Simulation summary

Calculations on VOF3 (vanadium oxytrifluoride) (space group P2_12_12_1) with DFT (r2SCAN) yield an E_g (r2SCAN, no SOC) of 3.58 eV. Calculations on RbAg2InBr6 (space group R3) with DFT (r2SCAN) yield an E_g (r2SCAN, no SOC) of 1.60 eV.